Calculated properties

Formula; Symmetry; System; Functional; Remark; Result
BiO(IO3); P21; window: 120 400; DFT-r2SCAN; -; "wavenumber of the most intense Raman band in the 120–400 cm⁻¹ region 359 1/cm; Raman scattering efficiency of the strongest peak in the 120–400 cm⁻¹ range 284.6 10⁻⁹ per cm and steradian; total Raman dS/dΩ (non-LO modes, 120–400 cm⁻¹) 998.3 10⁻⁹ per cm and steradian; peak area of the strongest Raman mode in the 120–400 cm⁻¹ region normalized to the area of the entire spectrum 5 %; highest zone-centre vibrational wavenumber excluding the longitudinal-optical (LO) shift 782 1/cm"
KAl(SeO4)2; P-3, No. 147; -; DFT-r2SCAN; with a line 80% as strong at 330 cm⁻¹; wavenumber of the most intense Raman band in the 120–400 cm⁻¹ region 361 1/cm
Rb4(N3)3I; I4/mmm; -; r2SCAN+rVV10; with a line 81% as strong at 192 cm⁻¹; wavenumber of the most intense Raman band in the 120–400 cm⁻¹ region 162 1/cm
PbAl2I8; P2/c, No. 13; window: 120 400; r2SCAN+rVV10; -; "wavenumber of the most intense Raman band in the 120–400 cm⁻¹ region 144 1/cm; Raman scattering efficiency of the strongest peak in the 120–400 cm⁻¹ range 495.5 10⁻⁹ per cm and steradian; total Raman dS/dΩ (non-LO modes, 120–400 cm⁻¹) 613.8 10⁻⁹ per cm and steradian; peak area of the strongest Raman mode in the 120–400 cm⁻¹ region normalized to the area of the entire spectrum 27 %; highest zone-centre vibrational wavenumber excluding the longitudinal-optical (LO) shift 365 1/cm"
SrGa2Br5Cl; P212121, No. 19; window: 120 400; r2SCAN+rVV10; -; "wavenumber of the most intense Raman band in the 120–400 cm⁻¹ region 180 1/cm; Raman scattering efficiency of the strongest peak in the 120–400 cm⁻¹ range 446.8 10⁻⁹ per cm and steradian; total Raman dS/dΩ (non-LO modes, 120–400 cm⁻¹) 891.3 10⁻⁹ per cm and steradian; peak area of the strongest Raman mode in the 120–400 cm⁻¹ region normalized to the area of the entire spectrum 35 %; highest zone-centre vibrational wavenumber excluding the longitudinal-optical (LO) shift 333 1/cm"